First-principles data

Crystal & Symmetry & Functional & Result \\
\hline
hexagonal Ta₂Ni₃Ga & P6₃/mmc, No. 194 & DFT (r2SCAN) & DOS(EF) (with SOC) 0.95 per eV per atom \\
tetragonal NiPt₃ & I4/mmm, No. 139 & DFT (r2SCAN) & DOS(EF) (with SOC) 1.35 per eV per atom; atomization energy per atom with SOC 5.06 eV/atom \\